Simulation summary

- Zr2Pt3Zn (P4mm): r2SCAN meta-GGA mean imaginary dielectric constant ε₂ due to interband transitions at wavelengths of 800 to 2500 nm 13
- Pd-Au-Zn compound Pd₇Au₃Zn₂ (No. 69): r2SCAN meta-GGA mean imaginary dielectric constant ε₂ due to interband transitions at wavelengths of 800 to 2500 nm 36
- La₅IrS₄ (lanthanum iridium sulfide) (No. 87): r2SCAN+rVV10 mean imaginary dielectric constant ε₂ due to interband transitions at wavelengths of 800 to 2500 nm 18
- Hf-Ir compound Hf₅Ir₃ (No. 193): r2SCAN meta-GGA mean imaginary dielectric constant ε₂ due to interband transitions at wavelengths of 800 to 2500 nm 34
- Nb6SnSb (Amm2): r2SCAN meta-GGA mean imaginary dielectric constant ε₂ due to interband transitions at wavelengths of 800 to 2500 nm 50
- CaLaNi₈C₂ (calcium lanthanum nickel carbide) (No. 191): r2SCAN meta-GGA mean imaginary dielectric constant ε₂ due to interband transitions at wavelengths of 800 to 2500 nm 37
- LaCu₂AlSi (lanthanum copper aluminum silicide) (No. 129): r2SCAN meta-GGA mean imaginary dielectric constant ε₂ due to interband transitions at wavelengths of 800 to 2500 nm 25
- Hf₂InN (hafnium indium nitride) (No. 166): r2SCAN meta-GGA mean imaginary dielectric constant ε₂ due to interband transitions at wavelengths of 800 to 2500 nm 26